Calculated properties

- a-In₀.₆₁Ga₀.₂₁Zn₀.₁Sn₀.₀₈O₁.₄₉: r2SCAN with HSE06's shift (remark: a learned potential made the glass) real part of the refractive index at 633 nm 2.080
- amorphous Si75C25 at 2.482 g/cm³: r2SCAN with HSE06's shift (remark: a learned potential made the glass; this method failed a lab check: refractive index) real part of the refractive index at 633 nm 3.571
- a-In₀.₃₇Sn₀.₃₆Zn₀.₂₇O₁.₅₅: r2SCAN with HSE06's shift (remark: a learned potential made the glass) real part of the refractive index at 633 nm 2.115